DFT results

- YAuSTe (space group R-3m): r²SCAN volume of the conventional unit cell (hexagonal axes) 612.5 Å³, number of atoms in the cell 24
- Mg2HgZn2Se5 (space group I-4m2): HSE volume of the unit cell (20 atoms) 512.6 Å³, volume per atom 25.63 Å³
- La2Ru3Pt (space group R-3m): GGA-PBEsol conventional cell volume (hexagonal axes, 18 atoms) 333.5 Å³, volume per atom 18.53 Å³
- silicon mononitride (SiN) (space group Pnnm): GGA-PBEsol volume of the unit cell (8 atoms) 100.4 Å³, volume per atom 12.56 Å³